Crystal  Symmetry  Case  Functional  Internal bond length r of CO(ads) [Å]
Y2AlCr2F15  Pba2  (001) surface  r2SCAN  1.118